formula, symmetry, functional, remark, magnetic moment [μB per formula unit]
SnGeS2, "Cmc21, no. 36", rev-vdW-DF2, -, 0.00
β-CuI, "P-3m1, no. 164", vdW-DF-cx, -, 0.00
cerium palladium germanide (CePdGe2), "Cmcm, no. 63", r2SCAN meta-GGA, -, 0.00
Na2AlThHO4, "I4/mcm, no. 140", DFT (PBEsol), -, 0.00
Hg2CdBr2F4, P-3m1, r²SCAN+D4, -, 0.00
potassium thallium uranium telluride (KTl3U2Te6), "C2/m, no. 12", r²SCAN+rVV10, -, 0.00
molybdenum manganese phosphide (MoMnP2), "P-3m1, no. 164", DFT (PBE), another spin order may be lower, 1.60
intermetallic MgHgCd, "Pnma, no. 62", r2SCAN meta-GGA, -, 0.00